Simulation summary

r²SCAN gives Co3Mn2Si [Cmmm] a cell volume V (Z = 4) of 267.6 Å³. r²SCAN gives Zn2Co3Ge2 [R-3m] a volume of the unit cell (hexagonal axes) of 265.2 Å³ and a number of atoms in the cell of 21. r²SCAN predicts that FeSiB [Pnnm] has a unit cell volume of 130.2 Å³ and a number of formula units Z of 4. PET-OMAD-S (machine-learned potential) gives ilmenite-type SnMgO3 [R-3] a volume of the unit cell (hexagonal axes) of 340.4 Å³ and a number of atoms in the cell of 30.